* Nb3CrAl2C2 (space group P3m1): SevenNet-0 (machine-learned potential) unit-cell volume (Z = 1) 111.3 Å³
* KCuO2 (space group Cmcm): PBEsol+D3(BJ) unit cell volume 259.4 Å³, number of atoms in the cell 16
* B19′ ZrCu: r2SCAN+rVV10 unit cell volume (Z = 2) 69.00 Å³
* BeSi6C6 (space group P-3m1): HSE06 hybrid DFT conventional cell volume (Z = 1) 139.8 Å³
* Cu2GeSiAs4 (space group I-42m): DFT (PBEsol) volume of the conventional unit cell 326.1 Å³, number of formula units Z 2, volume per atom 20.38 Å³
* Ti3VAl2C2 (space group P3m1): MACE-MPA-0 (machine-learned potential) cell volume V (Z = 1) 106.7 Å³
* CaMnRhP2 (space group I-4m2): SG4 unit cell volume (Z = 2) 148.7 Å³
* beta-LiUO2(AsO4): r2SCAN meta-GGA unit cell volume 261.0 Å³, number of formula units Z 2